RbKMoSe4 (space group P21/m, no. 11) by r²SCAN+rVV10 -> me*[010] 0.77 mₑ, me* (6° from c*) 4.3 mₑ, me* (6° from [100]) 6.1 mₑ
Sr2PdZn5 (space group Cmcm) by DFT (r2SCAN) -> interband ε2 at 0.5 eV 98, interband ε2 at 0.75 eV 69, interband ε2 at 1 eV 52, interband ε2 at 1.25 eV 37, interband ε2 at 1.5 eV 26, interband ε2 at 2 eV 16
CdMgSSe (space group R3m, no. 160) by hybrid DFT (HSE06) -> mass density 3.990 g/cc, average nearest-neighbour interatomic distance 2.517 Å, unit cell dimension a 4.179 Å, cell parameter along the c axis 40.91 Å, average distance from the Mg site to its 4 nearest neighbors 2.515 Å
Ca2Nb2O7 (space group P21) by hybrid DFT (HSE06) -> calculated min. direct gap 4.61 eV
C7H12AlBCl6N2 (space group P21, no. 4) by r²SCAN+rVV10 -> energy above hull (E_hull) 128 meV atom⁻¹, atomisation energy per atom 4.32 eV per atom, mass density 1.64 g/cc
Hf5Ru4Pd (space group P4/mmm, no. 123) by DFT (r2SCAN) -> g(EF) 0.47 per eV per atom
Ga4TeSe3 (space group P63mc) by r²SCAN+rVV10 -> heat of formation -0.59 eV per atom
film of cubic Cu3Au(100) on HfO2(010) [Pbca] by r²SCAN+rVV10 (remark: this method failed a lab check: work of separation) -> W_sep 1.66 J/m^2
Cs2AuHI6 (space group I4/mmm) by r²SCAN + SOC -> energy separation of the spin-split valence bands 0.00 meV, spin-splitting parameter α of the valence band 0.00 eV Å, spin splitting of the conduction band 0.00 meV, spin-splitting coefficient αCB 0.00 eV Å
NpVF6 (space group Fm-3m, no. 225) by r²SCAN+U -> energy above hull (E_hull) 137 meV atom⁻¹, mass density 4.38 g/cc
Lu3CuO6 (space group P-1, no. 2) by DFT (r2SCAN) -> phonon cutoff frequency 674 1/cm, highest long-wavelength LO phonon frequency ωLO 663 1/cm, average phonon frequency ⟨ω⟩ 330 1/cm, equivalent Debye temperature for the first phonon frequency moment 633 K, maximum phonon gap width Δω_max 0 1/cm, vibrational zero-point energy 61.3 meV atom⁻¹
Mg5SnO4(BO3)2 (space group C2/m) by DFT (r2SCAN) -> energy above hull (E_hull) 0.0 meV atom⁻¹, atomisation energy per atom 5.68 eV per atom, mass density 3.96 g/cc, DFT+SOC formation energy -2.757 eV per atom
Cs4KPu3Cl12 (space group Im-3m, no. 229) by r²SCAN+rVV10 -> calculated Eg (with SOC) 0.00 eV
La3ScZn4 (space group P4/mmm, no. 123) by DFT (r2SCAN) -> spontaneous magnetization 0.042 T, spin polarization P at the Fermi energy 5 %
Zr3Cu4Ge2 (space group P-62m) by DFT (r2SCAN) -> Zr 4d PDOS per atom integrated over occupied states 3.2, occupied Zr 4d band centre relative to EF -2.44 eV, Cu 3d PDOS per atom integrated over occupied states 9.7, occupied Cu 3d band centre relative to EF -3.39 eV, Ge 4s PDOS per atom integrated over occupied states 1.4, occupied Ge 4s band centre relative to EF -9.48 eV
ScRhPdZn (space group F-43m, no. 216) by DFT (r2SCAN) -> elastic constant C11 154 GPa, elastic constant C12 153 GPa, elastic constant C44 71.0 GPa